{"formula": "olivine-type Ca2SiSe4", "case": "300 K", "xc": "r2SCAN+rVV10", "phonon frequency below which 50% of the heat is carried [cm-1]": 35, "phonon frequency below which 90% of the heat is carried [cm-1]": 106}
{"formula": "InMn2AgS4", "sg": "I-42m", "case": "300 K", "xc": "r²SCAN", "phonon frequency below which 50% of the heat is carried [cm-1]": 31, "phonon frequency below which 90% of the heat is carried [cm-1]": 109}
{"formula": "AuCaAs", "sg": "P6_3/mmc", "case": "300 K", "xc": "r²SCAN", "phonon frequency below which 50% of the heat is carried [cm-1]": 38, "phonon frequency below which 90% of the heat is carried [cm-1]": 129}
{"formula": "alpha-Y2NCl3", "case": "300 K", "xc": "r²SCAN", "phonon frequency below which 50% of the heat is carried [cm-1]": 79, "phonon frequency below which 90% of the heat is carried [cm-1]": 475}
{"formula": "thallium(I) orthophosphate", "sg": "P6_3", "case": "300 K", "xc": "r²SCAN", "phonon frequency below which 50% of the heat is carried [cm-1]": 18}
{"formula": "GaInZn2O5", "sg": "P6_3/mmc", "case": "300 K", "xc": "r²SCAN", "phonon frequency below which 50% of the heat is carried [cm-1]": 71, "phonon frequency below which 90% of the heat is carried [cm-1]": 164}
{"formula": "GaInZnS4", "sg": "I-4", "case": "600 K", "xc": "r²SCAN", "phonon frequency below which 50% of the heat is carried [cm-1]": 43, "phonon frequency below which 90% of the heat is carried [cm-1]": 70}
{"formula": "Ge4TeSe3", "sg": "R3m", "case": "at 300 K", "xc": "r2SCAN+rVV10", "phonon frequency below which 50% of the heat is carried [cm-1]": 50, "phonon frequency below which 90% of the heat is carried [cm-1]": 123}
{"formula": "CrLaSe3", "sg": "Pnma", "case": "300 K", "xc": "r²SCAN", "phonon frequency below which 50% of the heat is carried [cm-1]": 54, "phonon frequency below which 90% of the heat is carried [cm-1]": 121}
{"formula": "IrInScO6", "sg": "P-31c", "case": "600 K", "xc": "r²SCAN", "phonon frequency below which 50% of the heat is carried [cm-1]": 65, "phonon frequency below which 90% of the heat is carried [cm-1]": 155}
{"formula": "Ir2Ba3O9", "sg": "R-3c", "case": "600 K", "xc": "r²SCAN", "phonon frequency below which 50% of the heat is carried [cm-1]": 42, "phonon frequency below which 90% of the heat is carried [cm-1]": 155}
{"formula": "Zn2GeSiN4", "sg": "I-4", "case": "300 K", "xc": "r²SCAN", "phonon frequency below which 50% of the heat is carried [cm-1]": 75, "phonon frequency below which 90% of the heat is carried [cm-1]": 133}